First-principles data

Q: What does DFT-PBEsol give for AsNi2GaO6 [R3, No. 146]?
A: The elastic stiffness constant C33 is 290.5 GPa, the elastic stiffness constant C44 is 78.28 GPa, the maximum local spin moment is 1.438 Bohr magnetons, the ν (Hill average) is 0.316, the polycrystalline longitudinal sound velocity is 7.103 km s⁻¹ and the shear sound speed (polycrystalline) is 3.684 km s⁻¹.

Q: What does r2SCAN+U give for FeVO4 [I-4]?
A: The me* in the ab plane is 1.9 mₑ.

Q: What does DFT (r2SCAN) give for Y3NiAlTe7 [P63, No. 173]?
A: The net magnetic moment μ is 0.00 μ_B/atom.

Task: estimate the DFT (LDA) result for a (010)-oriented surface of Ga2Ge2O7 [P21/c, No. 14] (14.6 Å film) (remark: doubtful: it includes the strain energy of another functional's geometry).
Answer: surface formation energy 1.17 J/m2

Q: What does DFT (r2SCAN) give for Zn4GaAl5Se12 [P1, No. 1]?
A: The bulk modulus B is 36 GPa.

Q: What does r2SCAN+U give for Ac2ZnCoO6 [R-3, No. 148]?
A: The density of states effective mass for electrons is 0.74 mₑ, the effective density of states at the conduction band edge at 300 K is 1.6e+19 cm⁻³, the energy distance to the next-lowest conduction band with the same spin orientation is 0.50 eV, the mh is 1.2 mₑ, the effective hole mass for density of states calculations is 6.5 mₑ and the effective density of states in the valence band at 300 K is 4.1e+20 cm⁻³.

Task: estimate the DFT (r2SCAN) result for Sr2Sn3O8 [C2/m, No. 12].
Answer: band gap pressure coefficient 46.6 meV/GPa, calculated hydrostatic deformation potential of the gap (dE_g/dlnV) -5.22 eV, calculated change in the smallest direct energy gap per unit volumetric strain -6.12 eV and bulk modulus 112 GPa

Q: What does DFT (r2SCAN) give for Ta2O5 [Pbam, No. 55]?
A: The vibrational Helmholtz energy A_vib at 50 K is 70 meV per atom, the vibrational Helmholtz energy A_vib at 100 K is 67 meV per atom, the vibrational Helmholtz energy A_vib at 200 K is 56 meV per atom, the vibrational Helmholtz energy A_vib at 298 K is 38 meV per atom, the vibrational Helmholtz energy A_vib at 600 K is -55 meV per atom and the vibrational Helmholtz energy A_vib at 1000 K is -232 meV per atom.

Q: What does optB86b-vdW give for RuPdSi2 [Pmc21, No. 26]?
A: The average volume per atom is 14.1 Å^3/atom.

Q: What does DFT (r2SCAN) give for ZrRuRhAl [P4/nmm]?
A: The heat of formation is -0.97 eV/atom.

Task: estimate the DFT (r2SCAN) result for CeSF [P4/nmm, No. 129].
Answer: heat of formation -3.36 eV/atom

Q: What does DFT (r2SCAN) give for TiNb2PtCu6 [P4mm, No. 99]?
A: The average volume per atom is 13.7 Å^3/atom.